DFT results

Task: estimate the DFT-PBEsol result for Zr3Pt3Al2Ga [Amm2].
Answer: unit cell volume 312.4 Å³ and number of atoms in the cell 18

Q: What does DFT (r2SCAN) give for Hf2Ru3N5 [I4/mmm]?
A: The cell volume is 211.6 Å³ and the number of atoms in the cell is 20.